Computed values

Ge3ReO8 (011) surface [Pmn2_1] by DFT-r2SCAN (remark: perhaps lowered by a distortion) => surface energy per unit area 1.29 J/m2
CaRh2Ge2 [I4/mmm], (105) surface by DFT (LDA) => surface energy per unit area 1.40 J/m2
HfBe2 (11-20) surface [P6/mmm], film thickness 5.6 Å by TM => surface energy per unit area 2.94 J/m2
Ga3MgTb (170) surface [Cmcm] by DFT-r2SCAN => surface energy per unit area 0.97 J/m2
GeIrSe (001) surface [Pbca] by r2SCAN+rVV10 => surface energy per unit area 1.05 J/m2
Bi2Pt2Cs (100) surface [C2/m] by r2SCAN+rVV10 => surface energy per unit area 0.38 J/m2
CdBeAs4 (311) surface [F222] by r2SCAN+rVV10 (remark: may be polar) => surface energy per unit area 0.69 J/m2
AsTe2 (10-11) surface [P-3m1], film thickness 15.0 Å by DFT-PBEsol => surface energy per unit area 0.45 J/m2
RuMn4SiB2 (112) surface [I4/mcm] by DFT-r2SCAN => surface energy per unit area 2.26 J/m2
Nb7Zr (01-15) surface [R-3m] by DFT-r2SCAN => surface energy per unit area 2.24 J/m2
Ge2Sb2SeTe4 [Cm], (010) surface, 8.9 Å film by r2SCAN+rVV10 (remark: doubtful: it includes the strain energy of another functional's geometry) => surface energy per unit area 0.34 J/m2
Sc3Se (001) surface [Cmcm], film thickness 12.7 Å by DFT-PBEsol => surface energy per unit area 1.55 J/m2
La5Si2Bi2 (100) surface [Cmce], Bi termination above 2 La by r2SCAN+rVV10 => surface energy per unit area 0.73 J/m2
Sn6S5 (22-1) surface [C2/m] by r2SCAN+rVV10 => surface energy per unit area 0.26 J/m2
AuInO2 [R-3m], (01-12) surface, ending in O over AuIn by DFT-r2SCAN => surface energy per unit area 0.78 J/m2
Sc5SeS5 [C2/m], (100) surface, 16.4 Å film by DFT-r2SCAN => surface energy per unit area 1.53 J/m2
C-type GaP3O9 (20-1) surface by DFT-r2SCAN (remark: perhaps lowered by a distortion) => surface energy per unit area 1.04 J/m2
W2ZrO8 (001) surface [C2/m] by DFT-r2SCAN => surface energy per unit area 0.23 J/m2
Zn3Fe (0001) surface [P6_3/mmc] by DFT-r2SCAN => surface energy per unit area 1.13 J/m2
Cd4Hg3Te6I2 (11-21) surface [P3m1] by DFT-r2SCAN (remark: perhaps lowered by a distortion) => surface energy per unit area 0.19 J/m2
delafossite InAgO2 (01-12) surface [R-3m] by r2SCAN+rVV10 => surface energy per unit area 0.96 J/m2
bcc SF6 (321) surface [Im-3m] by r2SCAN+rVV10 (remark: perhaps lowered by a distortion) => surface energy per unit area 0.05 J/m2
CdRh2Fe (110) surface [P4/mmm] by DFT-r2SCAN => surface energy per unit area 1.83 J/m2
CuLuO3 (111) surface [Pnma] by r2SCAN+U => surface energy per unit area 1.47 J/m2